Computed values

We ran r²SCAN on ZrV2Al5 (space group I4/mmm, #139) and found that its Zr-4d N(EF) per eV per Zr atom is 0.73, its V-3d N(EF) per eV per V atom is 1.21 and its Al-3p N(EF) per eV per Al atom is 0.20.
When electron carriers in O3-NiO2 is calculated with HSE06 with spin–orbit coupling, the S at carrier concentration 1e+18 cm⁻³ and T = 600 K is -733 μV/K, the S at carrier concentration 1e+19 cm⁻³ and T = 600 K is -535 μV/K, the S at carrier concentration 1e+20 cm⁻³ and T = 600 K is -338 μV/K and the S at carrier concentration 1e+21 cm⁻³ and T = 600 K is -156 μV/K.
When La2Ag4ZnGa3 (space group P-4m2, #115) is calculated with r²SCAN, the shear modulus of elasticity is 22.0 GPa, the Young's modulus is 60.7 GPa, the Poisson ratio is 0.38, the volumetric mass density is 7.74 g/cm^3, the bulk modulus is 81.7 GPa and the A^U is 1.1.
When Ti2ZnO (space group Cmcm, #63) is calculated with r²SCAN, the incompressibility is 158 GPa.